Simulation summary

Q: What does r²SCAN+rVV10 give for LaAlSiS₅ [Fmmm, no. 69]?
A: The net magnetic moment is 0.00 μB/formula unit.